We ran PBEsol+U, of the electrons alone, at long wavelengths on MnTi2O6 (P42/mnm) and found that its refractive index (RI) is 2.980 and its birefringence is 0.250.